Simulation summary

With PET-OMat-S (machine-learned potential), we obtain for Hg2Mg2S3Te [P4mm] a unit-cell volume (8 atoms) of 187.8 Å³. Calculations on Ba2MnGe2O8 [P4bm] with PBE+U yield a unit cell volume (Z = 2) of 417.8 Å³. With DFT-r2SCAN, we obtain for Sc3Ir4Sn [R-3m] a cell volume (hexagonal axes) of 399.6 Å³ and a number of atoms in the cell of 24. Calculations on Ga3Al3NAs5 [Pmm2] with MACE-MPA-0 (machine-learned potential) yield a cell volume V of 255.8 Å³, a number of formula units Z of 1 and a volume per atom of 21.32 Å³. With MACE-MPA-0 (machine-learned potential), we obtain for PbSiO4 [P2221] a volume of the conventional unit cell of 227.5 Å³ and a number of formula units Z of 2. With DFT-r2SCAN, we obtain for TiNbCd2 [P4mm] a unit-cell volume (Z = 1) of 75.72 Å³. With r²SCAN+U, we obtain for CrAm2TaO6 [C2/m] a unit-cell volume (Z = 2) of 244.8 Å³. Calculations on Cu3Sn [P6_3/mmc] with PET-OMat-S (machine-learned potential) yield a volume of the unit cell (Z = 2) of 116.0 Å³. With SevenNet-0 (machine-learned potential), we obtain for AuAgF6 [P312] a unit cell volume (Z = 1) of 120.4 Å³. Calculations on MnP-type PtSi with MACE-MPA-0 (machine-learned potential) yield a unit cell volume (Z = 4) of 121.4 Å³. Calculations on Zr2PdAl [P4/mmm] with DFT-r2SCAN yield a cell volume V of 74.36 Å³ and a number of atoms in the cell of 4. Calculations on MgZnHg2SeTe3 [Pmm2] with rev-vdW-DF2 yield a unit cell volume of 255.2 Å³ and a number of formula units Z of 1. Calculations on Mn2SSe [C222] with DFT-PBE yield a cell volume of 179.6 Å³ and a number of formula units Z of 2. With r²SCAN+D4, we obtain for SiAs2Te4 [R-3m] a unit cell volume (hexagonal axes, 21 atoms) of 564.9 Å³. Calculations on SrZn2Sb2 [P-3m1] with PET-OMAD-S (machine-learned potential) yield a unit-cell volume of 131.7 Å³ and a number of formula units Z of 1. With SevenNet-0 (machine-learned potential), we obtain for BaMoRuAs2 [I-4m2] a unit-cell volume of 221.8 Å³ and a number of atoms in the cell of 10. Calculations on B2 AuMg with DFT-PBE yield a unit cell volume (2 atoms) of 36.14 Å³ and a volume per atom of 18.07 Å³. Calculations on Hg2SSe [Cm] with DFT-PBEsol yield a unit cell volume of 653.8 Å³, a number of atoms in the cell of 24 and a volume per atom of 27.24 Å³. Calculations on B1 LiF with DFT-PBE yield a volume of the conventional unit cell of 68.65 Å³ and a number of atoms in the cell of 8. With PET-OMAD-S (machine-learned potential), we obtain for B6Sb5P [P31m] a cell volume V of 198.5 Å³ and a number of atoms in the cell of 12. With r²SCAN+U+rVV10, we obtain for MnOCl3 [P42/mnm] a unit cell volume of 392.8 Å³, a number of atoms in the cell of 20 and a volume per atom of 19.64 Å³. With DFT-PBEsol, we obtain for TiNbRu2 [P4/mmm] a cell volume V (Z = 1) of 59.30 Å³. With DFT-PBEsol, we obtain for L10 NiFe [P4/mmm] a volume of the conventional unit cell of 21.57 Å³ and a number of formula units Z of 1. Calculations on Cs2PdH6 [Fm-3m] with DFT-r2SCAN yield a cell volume (Z = 4) of 729.1 Å³ and a volume per atom of 20.25 Å³.